According to r²SCAN shifted to the HSE06 gap with spin–orbit coupling, trigonal Bi2Sr2S5 (P-3m1) has a refractive index at 589 nm (across c) of 3.76 and a refractive index at 589 nm (along c) of 3.10. According to r²SCAN+rVV10 shifted to the HSE06 gap, CuGa5Te8 (P-42m) has a refractive index at 589 nm (across c) of 3.42 and a refractive index at 589 nm (along c) of 3.97. At the r²SCAN+rVV10 shifted to the HSE06 gap level, C22H24S2 (P-1) shows a refractive index at 589 nm (at 39° from a) of 1.61, a refractive index at 589 nm (at 28° from b) of 1.98 and a refractive index at 589 nm (at 51° from c) of 2.28. According to r²SCAN shifted to the HSE06 gap, ZnSeO4 (Cmcm) has a refractive index at 589 nm (along a) of 1.84, a refractive index at 589 nm (along b) of 1.84 and a refractive index at 589 nm (along c) of 1.86. According to r²SCAN+U shifted to the HSE06 gap, orthorhombic WAl2MnO8 (Cmmm) has a refractive index at 589 nm (along a) of 2.51, a refractive index at 589 nm (along b) of 2.23 and a refractive index at 589 nm (along c) of 2.49. At the r²SCAN shifted to the HSE06 gap level, monoclinic Be2Ge2AsP3 (C2) shows a refractive index at 589 nm (at 52° from a) of 3.37, a refractive index at 589 nm (along b) of 3.44 and a refractive index at 589 nm (at 25° from c) of 3.46. According to r²SCAN+U shifted to the HSE06 gap, tetragonal CoBa2Ge2O7 (P-42_1m) has a refractive index at 589 nm (across c) of 1.78 and a refractive index at 589 nm (along c) of 1.81. According to r²SCAN shifted to the HSE06 gap, rhombohedral Sr3SF3 (R-3) has a refractive index at 589 nm (across c) of 2.28 and a refractive index at 589 nm (along c) of 1.23. According to r²SCAN shifted to the HSE06 gap with spin–orbit coupling, monoclinic SrTlLiCl4 (P2_1/m) has a refractive index at 589 nm (along b) of 1.83, a refractive index at 589 nm (nearly perpendicular to the bc plane) of 1.83 and a refractive index at 589 nm (at 6° from c) of 1.88. According to r²SCAN+U shifted to the HSE06 gap, monoclinic K4Fe4P5O20 (Cc) has a refractive index at 589 nm (at 12° from a) of 1.75, a refractive index at 589 nm (along b) of 1.77 and a refractive index at 589 nm (at 12° from c) of 1.81. At the r²SCAN shifted to the HSE06 gap level, monoclinic AlGa3N4 (Pm) shows a refractive index at 589 nm (along b) of 2.20, a refractive index at 589 nm (along c) of 2.21 and a refractive index at 589 nm (along a) of 2.24. According to r²SCAN+U shifted to the HSE06 gap, trigonal NiAs2O6 (P-31m) has a refractive index at 589 nm (across c) of 1.98 and a refractive index at 589 nm (along c) of 1.92. According to r²SCAN shifted to the HSE06 gap, trigonal PbRaTeO6 (P312) has a refractive index at 589 nm (across c) of 1.96 and a refractive index at 589 nm (along c) of 1.88. At the r²SCAN+U shifted to the HSE06 gap level, Na4Fe2O5 (P21/c) shows a refractive index at 589 nm (at 29° from a) of 1.80, a refractive index at 589 nm (at 57° from c) of 1.86 and a refractive index at 589 nm (along b) of 1.87. According to r²SCAN+rVV10 shifted to the HSE06 gap, Na4NdSm3Se8 (R-3m) has a refractive index at 589 nm (across c) of 2.64 and a refractive index at 589 nm (along c) of 2.45. According to r²SCAN shifted to the HSE06 gap, trigonal FeBiIO6 (P-31c) has a refractive index at 589 nm (across c) of 1.07 and a refractive index at 589 nm (along c) of 2.38.